compound & space group & method & result \\
\hline
ordered Ta$_{0.2}$Nb$_{0.8}$ & I4/mmm & r2SCAN+SOC & conventional cell volume (10 atoms) 180.1 Å³ \\
ScB$_{12}$ & Fm-3m & DFT (PBEsol) & conventional cell volume 401.1 Å³; number of atoms in the cell 52 \\
ScCu2Ga & P4/mmm & DFT (r2SCAN) & conventional cell volume 60.36 Å³; number of atoms in the cell 4 \\
AlTaO4 & I-4m2 & MACE-MPA-0 (machine-learned potential) & conventional cell volume (12 atoms) 141.6 Å³ \\
PtS$_{2}$ & P-3m1 & DFT-LDA & conventional cell volume (3 atoms) 49.55 Å³; volume per atom 16.52 Å³ \\
LaBa$_{2}$SbO$_{6}$ & R-3 & hybrid DFT (HSE06) & conventional cell volume (hexagonal axes) 481.2 Å³; number of atoms in the cell 30; volume per atom 16.04 Å³ \\
CuNiMg$_{2}$ & Fm-3m & r2SCAN-L & conventional cell volume (Z = 4) 231.1 Å³ \\
WTeO$_{6}$ & Cmmm & DFT (r2SCAN) & conventional cell volume 701.4 Å³; number of formula units Z 6 \\
ScYAs & P4/nmm & DFT (PBEsol) & conventional cell volume (Z = 2) 129.0 Å³ \\
Ag$_{2}$YLa & P4/mmm & DFT (PBEsol) & conventional cell volume 98.23 Å³; number of atoms in the cell 4 \\
W$_{4}$La$_{2}$SiGe$_{3}$C$_{2}$ & I4mm & PET-MAD-S 1.6 (machine-learned potential) & conventional cell volume 400.5 Å³; number of formula units Z 2 \\
Lu2Se3 & C2/m & r2SCAN+D4 & conventional cell volume 1344 Å³; number of formula units Z 10 \\